[rVV10] HfPtSSe3 (P3m1), +1.5% biaxial strain in the (0001) plane: lowest ω_opt(Γ) (< 0 if imaginary) = 23.79 cm^-1
[r2SCAN+rVV10] CaLa2ScBi4 (P2/m): mean imaginary dielectric constant ε₂ due to interband transitions at wavelengths of 800 to 2500 nm = 17